Simulation summary

| Compound | Symmetry | Method | Remark | Result |
|---|---|---|---|---|
| MgCd4S3Te2 | R3m | LDA | - | unit cell volume (hexagonal axes) 831.0 Å³; number of atoms in the cell 30 |
| PbAl2Te4 | P4/nbm | r²SCAN+rVV10 | - | unit-cell volume (14 atoms) 447.9 Å³ |
| CaO | F-43m | r2SCAN | - | cell volume 141.7 Å³; number of atoms in the cell 8; volume per atom 17.71 Å³ |
| ZnAl₂GeO₆ | P-3m1, #164 | r²SCAN+D3(BJ) | - | volume of the conventional unit cell 104.5 Å³; number of formula units Z 1 |
| BaSrHf₂O₆ | Imm2, #44 | PBE | doubtful | unit cell volume 286.8 Å³; number of atoms in the cell 20 |
| TaW₂Mo | Pm, #6 | optB86b-vdW | - | conventional cell volume 64.76 Å³; number of formula units Z 1; volume per atom 16.19 Å³ |
| SrMg₂UN₄ | Fmm2, #42 | r2SCAN | - | unit cell volume (Z = 4) 437.1 Å³; volume per atom 13.66 Å³ |
| HfTi₄Mn | C2/m, #12 | HSE06 | - | volume of the conventional unit cell 199.7 Å³; number of atoms in the cell 12 |
| Zr5Al4 | P63/mcm | r2SCAN | - | unit-cell volume 357.5 Å³; number of formula units Z 2; volume per atom 19.86 Å³ |
| RbLiO | P2₁/m, #11 | r²SCAN+rVV10 | - | cell volume V (Z = 2) 102.7 Å³ |
| Pb₃Bi₂Te₆ | R-3m, #166 | r²SCAN+rVV10 | - | unit-cell volume (hexagonal axes) 1139 Å³; number of atoms in the cell 33; volume per atom 34.52 Å³ |
| LuTaO4 | Cmc21 | HSE06 | - | cell volume V 314.2 Å³; number of atoms in the cell 24 |